DFT results

bulk Ni$_{3}$Ga$_{4}$ was studied in DFT-r2SCAN, where its relative volume of formation equals -15.8 %, its formation energy equals -275.8 kJ/mol, its E(compound) − E(competing phases) equals 7.7 kJ/mol, its E equals 204 GPa, its inverse volume compressibility equals 154 GPa and its G equals 79 GPa.